DFT results

Task: estimate the r2SCAN meta-GGA result for weberite strontium pyroantimonate (temp. 300 K).
Answer: frequency below which heat is carried (50%) 56 cm-1 and frequency below which heat is carried (90%) 226 cm-1

Q: What does r2SCAN meta-GGA give for sodium niobium oxide in R3c (temp. 600 K)?
A: The frequency below which heat is carried (50%) is 97 cm-1 and the frequency below which heat is carried (90%) is 389 cm-1.

Task: estimate the r2SCAN meta-GGA result for BiIn<sub>2</sub>SbO<sub>8</sub> in Cmmm (temp. 600 K).
Answer: frequency below which heat is carried (50%) 73 cm-1 and frequency below which heat is carried (90%) 207 cm-1

Task: estimate the r²SCAN+rVV10 result for YO(NO3) in Pcca (at 300 K).
Answer: frequency below which heat is carried (50%) 95 cm-1 and frequency below which heat is carried (90%) 471 cm-1

Q: What does r2SCAN meta-GGA give for half-Heusler HfPdSn (temp. 600 K)?
A: The frequency below which heat is carried (50%) is 63 cm-1 and the frequency below which heat is carried (90%) is 135 cm-1.

Task: estimate the r²SCAN+U result for CaFeSn<sub>2</sub>O<sub>6</sub> in P4<sub>2</sub>/nmc (temp. 600 K).
Answer: frequency below which heat is carried (50%) 61 cm-1 and frequency below which heat is carried (90%) 389 cm-1

Task: estimate the r2SCAN meta-GGA result for scheelite-type samarium vanadate (temp. 600 K).
Answer: frequency below which heat is carried (50%) 67 cm-1 and frequency below which heat is carried (90%) 271 cm-1

Q: What does r²SCAN+rVV10 give for alpha-bismuth(III) telluride (temp. 300 K)?
A: The frequency below which heat is carried (50%) is 27 cm-1 and the frequency below which heat is carried (90%) is 89 cm-1.